Computed values

- Pb3ZrNb2O9 (space group P4/mmm): DFT (r2SCAN) unit cell volume 205.7 Å³, number of atoms in the cell 15
- RbAuTe (space group Cmcm): DFT (PBE) unit cell volume (12 atoms) 498.0 Å³
- TaPt (space group Pmma): optB86b-vdW unit cell volume 64.98 Å³, number of formula units Z 2, volume per atom 16.25 Å³
- ZnBe2Te3 (space group Cc): HSE06+D3 unit cell volume (24 atoms) 556.1 Å³, volume per atom 23.17 Å³
- CuO (space group P42/mmc): BLYP unit cell volume 46.81 Å³, number of formula units Z 2
- Ti2Ir3Ru3 (space group P-3m1): HSE12s+SOC unit cell volume (16 atoms) 223.1 Å³
- Zn6S3SeTe2 (space group P3m1): PET-OMat-S (machine-learned potential) unit cell volume (12 atoms) 284.9 Å³
- SnPb2S2Se (space group I4/mmm): DFT (PBEsol) unit cell volume 309.1 Å³, number of formula units Z 2